First-principles data

HfV2MoO10 (Pc)
functional: DFT-HSE06
theoretical direct gap E_g^dir: 3.62 eV

Rb2CaCdAs2 (P-4m2)
functional: r²SCAN+rVV10
theoretical direct gap E_g^dir: 1.07 eV